crystal	space group	method	remark	result
Pt₂SnY	P6₃/mmc	r2SCAN	-	magnetic moment per formula unit 0.00 μB
BrErSe	Pmmn	TASK	not the ground state	net moment 3.0 μB/formula unit
RhCo3Ni2Ga6	I4/mmm	optPBE-vdW	another spin order may be lower	net magnetic moment 1.52 μB per formula unit
Pb4PtIr3O14	R-3m	PBEsol	-	total spin moment 0.00 μB per formula unit
FeSiTa	P2₁/m	r2SCAN	-	magnetic moment per formula unit 0.00 μB
MgS₃Sn	Cmc2₁	rev-vdW-DF2	-	total spin moment 0.00 μB per formula unit
Bi4MgO9	P2/c	r2SCAN	-	magnetic moment per formula unit 0.00 μB
O₈TiV₃	Cmmm	r2SCAN	another spin order may be lower	net magnetic moment 3.0 μB/formula unit
C₂₆H₂₄CoN₁₀O₄S₄	P1̄	r2SCAN+rVV10	-	total magnetic moment 3.00 μB per formula unit
Cr2PdC	R3m	r2SCAN	-	magnetic moment 0.15 μB/formula unit
LaS₆Y₃	P2₁/m	r2SCAN+rVV10	-	net moment 0.00 μB/formula unit
F₆GeTi	P1	r2SCAN	-	total magnetic moment 0.00 μB per formula unit
Cr₃InS₈Zn₂	R3̄m	r2SCAN	-	net magnetic moment 0.00 μB/formula unit
NiSi₂Y₂Zn	Pmm2	r2SCAN	-	total magnetic moment 0.00 μB per formula unit
IKMgNiO₆	P312	PBEsol	-	magnetic moment 2.0 μB per formula unit
MnSn₂ (manganese distannide)	I4/mcm	r2SCAN	-	net magnetic moment 0.00 μB per formula unit
MoV	Pm3̄m	r2SCAN	-	net magnetic moment 0.00 μB per formula unit
F₆K₂MnV	Fm3̄m	r2SCAN+U	-	total spin moment 2.0 μB/formula unit
anyuiite (AuPb₂)	-	r2SCAN	-	total spin moment 0.00 μB per formula unit
K₂LiNbO₄	P2₁/c	HSE06	-	total magnetic moment 0.00 μB per formula unit
FeIrZn₄	C2/m	HSE06	-	net moment per formula unit 0.00 μB
SrZrO₃ (strontium zirconium trioxide)	Imma	r2SCAN	-	total magnetic moment per formula unit 0.00 μB
TiCu3In2	P4/mmm	HSE06	another spin order may be lower	net moment 0.89 μB per formula unit
BrCrHoO₄	P1̄	r2SCAN+U	4f moments left out	magnetic moment 0.00 μB per formula unit